DFT results

monoclinic Li2VO3 in #9 was studied in HSEsol, where its magnetic moment per formula unit equals 1.00 μB.